Calculated properties

Gd3Mn2C6 in P63/m was studied in r2SCAN meta-GGA, where its saturation magnetization equals 1.46 T and its degree of spin polarisation at the Fermi energy equals 10 %. CuNi2Rh in P4/mmm, no. 123 was studied in r2SCAN meta-GGA, where its saturation magnetization equals 0.57 T and its degree of spin polarisation at the Fermi energy equals -39 %. Within r2SCAN+rVV10, PaRb2Sc2Se6 in C2/m, no. 12 is found to have a saturation magnetization of 0.035 T. IrPt6Rh2 in P-1, no. 2 was studied in r2SCAN meta-GGA, where its saturation magnetization equals 0.38 T and its degree of spin polarisation at the Fermi energy equals 5 %.